{"formula": "triclinic C7H5NO5Sr", "sg": "P-1, No. 2", "case": "electrons in the conduction band", "xc": "r²SCAN + spin-orbit coupling", "remark": "The electrons are so heavy that they may hop rather than move in bands, which the calculation assumes", "maximum S²σ/τ at room temperature [×10¹⁰ W/(m K² s)]": 4.2, "maximum S²σ/τ at 600 K [×10¹⁰ W/(m K² s)]": 4.5, "maximum S²σ/τ at 900 K [×10¹⁰ W/(m K² s)]": 4.8}
{"formula": "orthorhombic K2SiP2", "sg": "Ibam, No. 72", "case": "valence-band holes", "xc": "HSE06 + spin-orbit coupling", "maximum S²σ/τ at room temperature [×10¹⁰ W/(m K² s)]": 10, "maximum S²σ/τ at 600 K [×10¹⁰ W/(m K² s)]": 22, "maximum S²σ/τ at 900 K [×10¹⁰ W/(m K² s)]": 30}